DFT (r2SCAN) predicts that Zr₄N (Pm3̄m, No. 221) has a shear modulus of 72.9 GPa, a Young's modulus of 186 GPa, a Poisson ratio of 0.27, a density of 6.63 g/cm³, a hydrostatic bulk modulus of 137 GPa and a universal anisotropy index of 0.33.
DFT (r2SCAN) predicts that HfPdAuIn (F4̄3m, No. 216) has a shear modulus of 27.4 GPa, a Young's modulus of 77.4 GPa, a Poisson ratio of 0.42, a density of 13.5 g/cm³, a hydrostatic bulk modulus of 153 GPa and a universal anisotropy index of 14.
DFT (r2SCAN) predicts that SrNb₄O₆ (P4/mmm, No. 123) has a shear modulus of 119 GPa, a Young's modulus of 300 GPa, a Poisson ratio of 0.26, a density of 6.52 g/cm³, a hydrostatic bulk modulus of 206 GPa and a universal anisotropy index of 0.46.
DFT (r2SCAN) predicts that MgAu₅Zn₄ (P4/mmm, No. 123) has a shear modulus of 27.0 GPa, a Young's modulus of 75.6 GPa, a Poisson ratio of 0.40, a density of 13.2 g/cm³, a hydrostatic bulk modulus of 124 GPa and a universal anisotropy index of 5.2.
DFT (r2SCAN) gives Sr2RhO4 (I4/mmm) a shear modulus of 69.4 GPa, a Young's modulus of 179 GPa, a Poisson ratio of 0.29, a density of 5.94 g/cm³, a hydrostatic bulk modulus of 140 GPa and a universal anisotropy index of 0.17.
DFT (r2SCAN) predicts that Er6Ni2Ga (Immm) has a shear modulus of 28.2 GPa, a Young's modulus of 74.1 GPa, a Poisson ratio of 0.31, a density of 9.39 g/cm³, a hydrostatic bulk modulus of 65.7 GPa and a universal anisotropy index of 0.19.
DFT (r2SCAN) predicts that W₂MnCoB₂ (Pmn2₁, No. 31) has a shear modulus of 194 GPa and a Young's modulus of 482 GPa.
DFT (r2SCAN) predicts that Na₃RuH₇ (P4₂/mnm, No. 136) has a shear modulus of 19.1 GPa, a Young's modulus of 47.5 GPa, a Poisson ratio of 0.24, a density of 2.50 g/cm³, a hydrostatic bulk modulus of 30.7 GPa and a universal anisotropy index of 0.21.
DFT (r2SCAN) gives TiTaSi (Fddd, No. 70) a shear modulus of 127 GPa and a Young's modulus of 311 GPa.
r2SCAN+rVV10 gives Ba₆AsP₂N (P2₁/c, No. 14) a shear modulus of 11.2 GPa, a Young's modulus of 30.3 GPa, a Poisson ratio of 0.35, a density of 4.69 g/cm³, a hydrostatic bulk modulus of 33.2 GPa and a universal anisotropy index of 1.5.
DFT (r2SCAN) predicts that NiOs₂O₆ (P321, No. 150) has a shear modulus of 117 GPa and a Young's modulus of 304 GPa.
DFT (r2SCAN) predicts that Mg₂ScTaN₄ (P2/m, No. 10) has a shear modulus of 150 GPa, a Young's modulus of 360 GPa, a Poisson ratio of 0.20, a density of 6.43 g/cm³, a hydrostatic bulk modulus of 201 GPa and a universal anisotropy index of 0.48.
DFT (r2SCAN) predicts that Ta₅NiGa₃ (P6₃/mcm, No. 193) has a shear modulus of 113 GPa and a Young's modulus of 285 GPa.
DFT (r2SCAN) gives Ca₄ZrTa₃N₈ (R3̄m, No. 166) a shear modulus of 153 GPa, a Young's modulus of 366 GPa, a Poisson ratio of 0.20, a density of 7.65 g/cm³, a hydrostatic bulk modulus of 204 GPa and a universal anisotropy index of 0.07.
r2SCAN+rVV10 gives Mg₂SnSe₄ (Pnma, No. 62) a shear modulus of 24 GPa and a Young's modulus of 61 GPa.
DFT (r2SCAN) gives Co5Ni3 (Pm-3m) a shear modulus of 82 GPa and a Young's modulus of 218 GPa.
DFT (r2SCAN) predicts that Sr₄GeSi₃ (Pmm2, No. 25) has a shear modulus of 33.1 GPa, a Young's modulus of 80.0 GPa, a Poisson ratio of 0.21, a density of 3.77 g/cm³, a hydrostatic bulk modulus of 45.6 GPa and a universal anisotropy index of 0.23.
DFT (r2SCAN) predicts that ZrTi₃Ru₄ (Pmmm, No. 47) has a shear modulus of 107 GPa, a Young's modulus of 276 GPa, a Poisson ratio of 0.29, a density of 8.75 g/cm³, a hydrostatic bulk modulus of 216 GPa and a universal anisotropy index of 0.39.
DFT (r2SCAN) gives Ti₃Mn₂Si₃ (Cmcm, No. 63) a shear modulus of 83.2 GPa, a Young's modulus of 205 GPa, a Poisson ratio of 0.23, a density of 4.87 g/cm³, a hydrostatic bulk modulus of 124 GPa and a universal anisotropy index of 0.63.
r2SCAN+rVV10 gives Sc3Sb2S (P-3m1) a shear modulus of 50 GPa and a Young's modulus of 124 GPa.
DFT (r2SCAN) predicts that CaMgS₂ (R3̄m, No. 166) has a shear modulus of 45.4 GPa, a Young's modulus of 112 GPa, a Poisson ratio of 0.23, a density of 2.63 g/cm³, a hydrostatic bulk modulus of 69.6 GPa and a universal anisotropy index of 0.01.
DFT (r2SCAN) gives Cr₃FeIr₁₂ (P4/mmm, No. 123) a shear modulus of 201 GPa, a Young's modulus of 496 GPa, a Poisson ratio of 0.23, a density of 18.9 g/cm³, a hydrostatic bulk modulus of 309 GPa and a universal anisotropy index of 0.34.
DFT (r2SCAN) predicts that Y12Ni6In (Im-3) has a shear modulus of 30 GPa and a Young's modulus of 76 GPa.
DFT (r2SCAN) predicts that CaCo₄Ge₆ (I4̄2m, No. 121) has a shear modulus of 68.4 GPa, a Young's modulus of 176 GPa, a Poisson ratio of 0.28, a density of 7.15 g/cm³, a hydrostatic bulk modulus of 135 GPa and a universal anisotropy index of 2.1.